Computed values

Mg3RuPd2InGe2 in Amm2
functional: HSE06
volume of the conventional unit cell: 302.4 Å³
number of atoms in the cell: 18

K2LiSb in R3m
functional: PET-OMat-S (machine-learned potential)
volume of the conventional unit cell (hexagonal axes, Z = 3): 425.7 Å³
volume per atom: 35.48 Å³

Ca2Rh3In in P63/mmc
functional: r2SCAN
volume of the conventional unit cell: 229.4 Å³
number of formula units Z: 2

orthorhombic CaCuO2Br in P2221, no. 17
functional: r²SCANh
volume of the conventional unit cell (Z = 2): 194.6 Å³
volume per atom: 19.46 Å³